Cs2Se2S (Pmc21) / r2SCAN / net magnetic moment: 0.00 μB/formula unit
tetragonal MnSn$_{2}$ (I4/mcm) / r2SCAN (remark: other calculations of this phase find no net moment) / net magnetic moment: 3.51 μB/formula unit
tetragonal NbAs (I4$_{1}$md) / r2SCAN / net magnetic moment: 0.00 μB/formula unit
tetragonal TiOF$_{2}$ (P4bm) / r²SCANh / net magnetic moment: 0.00 μB/formula unit